Computed values

At the r2SCAN+rVV10 level, hexagonal ordered In₀.₂₅Ga₀.₇₅Se (No. 186) (at a temperature of 300 K) shows a cubic forces at classical thermal displacements percent of harmonic of 18, a four phonon percent of heat carrying phonons scattering of 11 and a tunnelling percent of conductivity of 0.00.
According to r2SCAN + spin-orbit coupling, electrons as charge carriers in triclinic GaPO₃S (No. 1) has a Seebeck coefficient at 300 K (doping 1e+18 per cm³) of -406 μV/K, a Seebeck coefficient at 300 K (doping 1e+19 per cm³) of -215 μV/K and a Seebeck coefficient at 300 K (doping 1e+20 per cm³) of -70 μV/K.
According to r2SCAN meta-GGA, Sc3SnN (Cmmm) has a field gradient Vzz (Sn) of 6.94 ×10²¹ V/m², a field gradient's asymmetry (Sn) of 0.40, a field gradient Vzz (N) of -1.53 ×10²¹ V/m², a field gradient's asymmetry (N) of 0.06, a quadrupole coupling size (N) of 0.755 MHz and a highest NQR line (N) of 0.577 MHz.
At the r2SCAN meta-GGA level, monoclinic Ba₂CaIr₃O₁₂ (No. 12) shows a mean Bader charge (Ba) of 1.69 e, a mean Bader charge (Ca) of 1.64 e, a mean Bader charge (Ir) of 2.26 e and a mean Bader charge (O) of -0.98 e.
At the r2SCAN meta-GGA level, orthorhombic Ba₄Mg₄AsP₃O₂ (No. 38) ((010) plane strained biaxially by -4.5%) shows a mean in-plane stress, positive in tension of -7.468 GPa.
According to r2SCAN with HSE06 band edges, monoclinic AgAuO₂ (No. 14) has a p type limit above valence band of -0.08 eV and a n type limit below conduction band of 0.07 eV.
At the PBEsol + spin-orbit coupling level, hexagonal SrPt₃Al₂ (No. 191) shows a resistivity at 300 K (a) of 35 μΩ cm and a resistivity at 300 K (c) of 5.8 μΩ cm.
According to r2SCAN meta-GGA, rhombohedral Ag₂Be₃O₄ (No. 166) has a bulk modulus of 144 GPa.